When CuYSn in P63mc is calculated with HSE06, the density of states within about 0.2 eV of the Fermi energy is 0.112 states/eV per atom.